We ran r2SCAN on the (001) surface plane of orthorhombic EuAl2Ge [No. 62] (terminated by Al over EuGe) and found that its work function is 4.03 eV. When triclinic Mg3[BPO4(OH)3]2·6H2O [No. 2] is calculated with GW (G₀W₀@r²SCAN), the theoretical band gap is 9.06 eV. When the neutral point defect Vac_C (next to 3 Ti and 3 V) in rhombohedral Ti4TaV3C4 [No. 160] (24-atom cell) is calculated with r2SCAN (remark: doubtful: the average over energy may be far from the value at the Fermi level itself, and can even change the other way), the density of states within about 0.4 eV of the Fermi level is 0.802 states/eV per atom. We ran r2SCAN on tetragonal V2CrC2 [No. 139] and found that its lead of parallel spins over the best other order is -457 meV per magnetic atom. When monoclinic YPO4·2H2O [No. 15] is calculated with r²SCAN+rVV10, the mean Bader charge (Y) is 2.35 e, the mean Bader charge (H) is 0.65 e, the mean Bader charge (P) is 3.88 e and the mean Bader charge (O) is -1.47 e. We ran DD-RSH-CAM on the point defect Ge_Hf in scheelite hafnium germanate and found that its transition level above valence band (+4/+2) is 1.92 eV, its transition level below conduction band (+4/+2) is 5.71 eV, its transition level above valence band (+2/0) is 2.01 eV, its transition level below conduction band (+2/0) is 5.62 eV, its transition level above valence band (0/-2) is 4.48 eV and its transition level below conduction band (0/-2) is 3.15 eV. When SnNbSe4 [C2/m] is calculated with r²SCAN+rVV10, the density of states within about 0.2 eV of the Fermi level is 0.445 states/eV per atom. We ran r²SCAN+rVV10 on amorphous As15Ge7Se78 (remark: a learned potential made the glass) and found that its electronic dielectric constant is 7.36 and its static dielectric constant is 9.39.